First-principles data

HfTe2 (Fd-3m) was studied in optB86b-vdW, where its ΔHf equals -0.8 eV atom⁻¹.
Ca2RhPt3 (R-3m) was studied in WC, where its calculated energy band gap equals 0.0 eV.
Ca3Co2O7 (Cc) was studied in r2SCAN+U, where its C46 equals -0.9 GPa.
La4MoSbSe2 (P2/m) was studied in DFT (PBEsol), where its ΔHf equals -0.9 eV atom⁻¹.
Within r2SCAN meta-GGA, Ag2AuSb (I4/mmm) is found to have an EFG tensor eigenvalue Vzz for Ag of -0.53 ×10²¹ V/m², an EFG asymmetry parameter η at the Ag site of 0.00, an EFG tensor eigenvalue Vzz for Sb of -2.17 ×10²¹ V/m², an EFG asymmetry parameter η at the Sb site of 0.00, a modulus of the antimony nuclear quadrupole coupling e²Qq/h of 28.5 MHz and a highest Sb NQR frequency of 8.55 MHz.
beta-RbMnCl3·2H2O was studied in r2SCAN+U, where its ΔHf equals -1.5 eV atom⁻¹.
Ni12Zn3Al (P4/mmm) was studied in r2SCAN meta-GGA, where its calculated energy band gap equals 0.0 eV.
Within HSE06 hybrid DFT, an Al substitutional on Mg (next to 3 In, 3 Ir, 4 Mg and 1 Ni) in Mg4IrNiIn2 (P-6m2) (25% Al) is found to have a DOS near EF (about ±0.4 eV) of 0.307 states/eV per atom.
TaMoRu3Rh3 (P-6m2) was studied in r2SCAN meta-GGA, where its calculated energy band gap equals 0.0 eV.
amorphous bismuth lead tantalum oxide (Bi0.53Pb0.33Ta0.14O1.475) was studied in r2SCAN+rVV10 (remark: a learned potential made the glass; this method failed its lab check; its conductivities tend to be low), where its Allen-Feldman thermal conductivity at 600 K equals 0.467 W m-1 K-1.
Within r2SCAN meta-GGA, a (131)-oriented surface of Sc2Se3 (C2/m) (terminated by Sc2Se3 over Sc2Se3) is found to have a surface energy γ of 0.5 J/m².
Within r2SCAN meta-GGA, Pt2P3N (P21) is found to have a lattice constant a of 5.525 Å, a unit-cell edge length b of 5.536 Å, a c-axis lattice parameter of 5.570 Å, a ρ_calc of 9.689 g/cc, an average nearest-neighbour interatomic distance of 2.043 Å and a conventional unit-cell parameter β of 90.44 deg.
BaSrLaWO6 (P-1) was studied in r2SCAN+U, where its effective density of states in the valence band at 300 K equals 2.3e+20 per cm³, its splitting between the top valence band and the next same-spin band equals 0.01 eV and its magnitude of the VBM offset between spin channels equals 2.39 eV.
Within r2SCAN0, MgHg2ZnTe4 (P3m1) (on the lattice of CdHg2ZnTe4) is found to have a calculated energy band gap of 1.7 eV.
Within r2SCAN+rVV10, K3LaSm2S6 (C2/m) is found to have an electron band mass of 0.60 m₀.
A neutral vacant Ge site in SrMgGaGe2 (I-4m2) (25-atom cell) was studied in r2SCAN+rVV10, where its DOS near EF (about ±0.4 eV) equals 0.251 states/eV per atom.